| Formula | Space group | Method | Cp(300 K) from r2SCAN [J/(mol K)] | experiment |
|---|---|---|---|---|
| rock-salt strontia (SrO) | Fm-3m | r²SCAN, quasi-harmonic to first order, at constant pressure, with the electrons' part, if any | 45.6 | heat capacity = 44.8 J/(mol K) (298.15 K) |
| rhombohedral calcium platinum oxide (Ca₂Pt₃O₈) | R-3m | r²SCAN, quasi-harmonic to first order, at constant pressure, with the electrons' part, if any | 242 | - |
| Mn(SeO3)2 | P21/c | r²SCAN, quasi-harmonic to first order, at constant pressure, with the electrons' part, if any | 162.9 | - |
| YRhB2O6 | C2/c | r²SCAN, quasi-harmonic to first order, at constant pressure, with the electrons' part, if any | 155 | - |
| monoclinic lutetium calcium oxyborate (Ca₄LuO(BO₃)₃) | Cm | r²SCAN, quasi-harmonic to first order, at constant pressure, with the electrons' part, if any | 311 | - |
| rhombohedral titanium niobium carbide (TiNb₂C₂) | R-3m | r²SCAN, quasi-harmonic to first order, at constant pressure, with the electrons' part, if any | 95.0 | - |
| rhombohedral Sc₂SeTe | R3m | r²SCAN, quasi-harmonic to first order, at constant pressure, with the electrons' part, if any | 97.2 | - |
| chalcopyrite MgSiAs2 | I-42d | r²SCAN, quasi-harmonic to first order, at constant pressure, with the electrons' part, if any | 88.8 | - |
| cubic Pr₃Tm intermetallic | Pm-3m | r²SCAN, quasi-harmonic to first order, at constant pressure, with the electrons' part, if any | 102.8 | - |
| pyrite-type MnSe2 | Pa-3 | r²SCAN, quasi-harmonic to first order, at constant pressure, with the electrons' part, if any | 72.6 | - |
| monoclinic terbium metaborate (TbB₃O₆) | C2/c | r²SCAN, quasi-harmonic to first order, at constant pressure, with the electrons' part, if any | 143 | - |
| tetragonal niobium cobalt germanide (Nb₉Co₄Ge) | I4/mcm | r²SCAN, quasi-harmonic to first order, at constant pressure, with the electrons' part, if any | 340 | - |